Simulation summary

formula; functional; remark; thermopower at 300 K [μV/K]
a-Ni₀.₆₈W₀.₀₅Si₀.₂₇; DFT (r2SCAN); "a learned potential made the glass; some cells are partly ordered; not converged"; 4.7